{"compound": "monoclinic La3Fe2Sn4", "space_group": "#12", "method": "r²SCAN", "total magnetic moment per formula unit [μB]": 0.00}
{"compound": "tetragonal MnAl3", "space_group": "#139", "method": "revTPSS", "total magnetic moment per formula unit [μB]": 1.8}
{"compound": "Na2CeMnO4", "space_group": "P2/m", "method": "r2SCAN+U", "total magnetic moment per formula unit [μB]": 0.00}
{"compound": "tetragonal ZnI3Br", "space_group": "#98", "method": "GGA-PBE", "total magnetic moment per formula unit [μB]": 0.00}